Computed values

β-Ga₂O₃ in No. 12, O-site C next to Ga-site Ge; hybrid DFT (HSE06) (remark: C_O–Ge_Ga(+5) may not be converged; the host may rearrange around C_O–Ge_Ga(+5)); binding energy (positive if they attract) (C_O(+4) + Ge_Ga(+1) → C_O–Ge_Ga(+5)): -1.62 eV